Simulation summary

Calculations on Fe3O6Sc [P2_1] with r²SCAN+U yield a magnetisation with spins free to turn of 0.14 T and a lead of the lowest order, collinear or not, over parallel spins of 201 meV per magnetic atom.